C11H8N2S (P21) by r2SCAN+rVV10 → bulk modulus 11 GPa
InSbTe3 (Cm) by PET-MAD-S 1.6 (machine-learned potential) (remark: doubtful: it includes the strain energy of another functional's geometry) → ΔE relative to the Cmc21 configuration 1.619 meV/atom